Simulation summary

1. barium chromium oxide (Ba₃CrO₆) in Cmc2₁, orthorhombic: r²SCAN, harmonic lowest optical phonon frequency ω_opt(Γ) in r2SCAN (< 0 if imaginary) 35 cm⁻¹, maximum Γ-point phonon frequency ω_max (r²SCAN, no non-analytic term correction) 916 cm⁻¹, min. cell-doubling phonon freq. (r2SCAN, imaginary as negative) 27 cm⁻¹, wavenumber of the largest imaginary mode at the r²SCAN level (written as negative, 0 if absent) 0 cm⁻¹, ω_max (r2SCAN) 932 cm⁻¹, average phonon frequency ⟨ω⟩ calculated with r2SCAN 298 cm⁻¹
2. amorphous Si₀.₄₁Ca₀.₃Al₀.₂₉O₀.₉₆₄N₀.₃₉₄: r²SCAN with HSE06's shift (remark: a learned potential made the glass) calculated Tauc gap 5.041 eV, refractive index at 633 nm 1.750
3. Fm-3m Na2Te(110) on Cmc21 Zn2PN3(100): r²SCAN+rVV10 with HSE06 band edges ΔEv (Na₂Te relative to Zn₂PN₃) 0.60 eV, ΔEc (Na₂Te relative to Zn₂PN₃) -0.89 eV
4. SrO2 in C2/c, holes: HSE06+SOC thermoelectric power (TEP) at 600 K with doping of 1e+18 per cubic centimetre 853 μV/K, thermoelectric power (TEP) at 600 K with doping of 1e+19 per cubic centimetre 655 μV/K, thermoelectric power (TEP) at 600 K with doping of 1e+20 per cubic centimetre 457 μV/K, thermoelectric power (TEP) at 600 K with doping of 1e+21 per cubic centimetre 262 μV/K
5. Sc₂CSb in P6₃/mmc, hexagonal: r²SCAN+rVV10 cell volume per atom 18 Å³ per atom
6. spinel trinickel tetrasulfide, (100) surface plane: r2SCAN adsorption energy E_ads of O at the r2SCAN level 1.51 eV, r²SCAN adsorption energy of OOH 4.27 eV, E_ads(O) − E_ads(OOH) (r²SCAN) -2.76 eV
7. intermetallic BaCuZn₃ in Cmcm, orthorhombic: r2SCAN Re(ε) at 633 nm -9.3, ε2 at 633 nm 18
8. intermetallic TiZr₆Bi in P3̄, trigonal: r²SCAN+D3(BJ)-ATM E_f -0.1 eV atom⁻¹
9. CuMg14AlO16 in P4/mmm: r²SCAN shifted to the HSE06 gap static index of refraction (electronic only) 1.71, electronic contribution to the dielectric constant 2.92, refractive index at 589 nm 1.73, long-wavelength Δn 0.008, 589 nm birefringence 0.011, direct absorption edge (α = 1 μm⁻¹) 4.23 eV
10. barium lanthanum tungsten oxide (Ba₂LaWO₆) in P2₁/c, monoclinic: r²SCAN+U mean Bader charge on barium atoms 1.58 e, mean Bader charge on lanthanum atoms 2.08 e, mean Bader charge on tungsten atoms 2.87 e, mean Bader charge on oxygen atoms -1.35 e
11. tantalum nickel selenide (Ta₂NiSe₇) in C2/m, monoclinic: r²SCAN+SOC (remark: The undoped crystal's own electrons and holes change the coefficient by 10 μV/K or more up to 10²⁰ per cm³ at 300 K, up to 10²¹ at 600 K and up to 10²¹ at 900 K, and the second set's often at heavier doping and lower temperature too. Those values, of which some even have their sign reversed, hang on the overlap, and on giving electrons and holes the same relaxation time. r2SCAN can close a real gap. HSE06 gives these bands no gap) Seebeck coefficient along the most conductive principal axis at room temperature without doping -21 μV/K, Seebeck coefficient along the most conductive principal axis at 600 K without doping -22 μV/K, Seebeck coefficient along the most conductive principal axis at 900 K without doping -22 μV/K, Seebeck coefficient S of the undoped material at room temperature along the axis of second-highest conductivity 25 μV/K, Seebeck coefficient S of the undoped material at 600 K along the axis of second-highest conductivity 60 μV/K, Seebeck coefficient S of the undoped material at 900 K along the axis of second-highest conductivity 86 μV/K
12. Ni2CuAl in Fm-3m: r2SCAN interband ε2 at 0.5 eV 27, interband ε2 at 0.75 eV 20, interband ε2 at 1 eV 20, interband ε2 at 1.25 eV 20, interband ε2 at 1.5 eV 16, interband ε2 at 2 eV 13
13. Sc4AsTe3 in Cmmm: r2SCAN per-axis rms displacement of Sc atoms from equilibrium at 0 K 0.051 Å, per-axis rms displacement of As atoms from equilibrium at 0 K 0.042 Å, per-axis rms displacement of Te atoms from equilibrium at 0 K 0.038 Å
14. cesium gadolinium silver telluride (CsGd₂Ag₃Te₅) in Cmcm, orthorhombic: r2SCAN crystal density 6.64 g/cc, decomposition energy (negative if stable) -23 meV atom⁻¹, atomization energy per atom 3.66 eV atom⁻¹
15. SrCaMo2O8 in I-4m2: r2SCAN Kurtz–Perry effective second-harmonic generation coefficient dKP 0.21 pm/V, d_max for E(2ω) ∥ E(ω) 0.28 pm/V, nonlinear optical Miller delta δM 0.022 pm/V
16. calcium copper fluoride (CaCu₂F₈) in I422, tetragonal, holes in the valence band: HSE06+SOC (remark: The holes are so heavy that they may hop rather than move in bands, which the calculation assumes) (S²σ/τ)_max at room temperature 15 ×10¹⁰ W/(m K² s), (S²σ/τ)_max at T = 600 K 21 ×10¹⁰ W/(m K² s), (S²σ/τ)_max at T = 900 K 18 ×10¹⁰ W/(m K² s)